1. monoclinic Rb$_{3}$VO(CO$_{3}$)(O$_{2}$)$_{2}$ (Cm, No. 8): DFT-r2SCAN elastic constant (C11) 39.1 GPa, elastic constant (C12) 17.6 GPa, elastic constant (C13) 19.5 GPa, elastic constant (C22) 47.8 GPa, elastic constant (C23) 25.7 GPa, elastic constant (C33) 50.5 GPa
2. tetragonal MoO(PO$_{4}$) (P4/n, No. 85): r2SCAN+U+rVV10 elastic constant (C11) 238 GPa, elastic constant (C12) 4.4 GPa, elastic constant (C13) 34.2 GPa, elastic constant (C33) 68.8 GPa, elastic constant (C44) 46.5 GPa, elastic constant (C66) 57.6 GPa
3. triclinic Ba$_{2}$Mn$_{2}$TiSi$_{2}$O$_{9}$(PO$_{4}$) (P-1, No. 2): r2SCAN+U elastic constant (C11) 212 GPa, elastic constant (C12) 74.3 GPa, elastic constant (C13) 58.5 GPa, elastic constant (C22) 215 GPa, elastic constant (C23) 39.0 GPa, elastic constant (C33) 79.5 GPa
4. monoclinic AuBO$_{3}$ (P2$_{1}$/c, No. 14): r2SCAN+rVV10 elastic constant (C11) 60.2 GPa, elastic constant (C12) 44.1 GPa, elastic constant (C13) 55.4 GPa, elastic constant (C22) 343 GPa, elastic constant (C23) 123 GPa, elastic constant (C33) 173 GPa
5. hexagonal intermetallic ScAl$_{3}$ (P6$_{3}$/mmc, No. 194): DFT-r2SCAN elastic constant (C11) 178 GPa, elastic constant (C12) 45.1 GPa, elastic constant (C13) 46.1 GPa, elastic constant (C33) 202 GPa, elastic constant (C44) 82.6 GPa
6. CoTi3V2(PO4)6 (P1): r2SCAN+U elastic constant (C24) -0.9 GPa, elastic constant (C25) -4.8 GPa, elastic constant (C26) -6.3 GPa, elastic constant (C34) -2.9 GPa, elastic constant (C35) -2.9 GPa, elastic constant (C36) -7.8 GPa
7. orthorhombic In$_{2}$SnGeP$_{4}$ (Fmm2, No. 42): DFT-r2SCAN elastic constant (C11) 103 GPa, elastic constant (C12) 26.3 GPa, elastic constant (C13) 34.2 GPa, elastic constant (C22) 175 GPa, elastic constant (C23) 50.4 GPa, elastic constant (C33) 57.2 GPa
8. triclinic C$_{16}$H$_{26}$Cl$_{4}$N$_{2}$O$_{8}$Pt (P-1, No. 2): r2SCAN+rVV10 elastic constant (C45) -3.3 GPa, elastic constant (C46) 3.0 GPa, elastic constant (C56) -1.4 GPa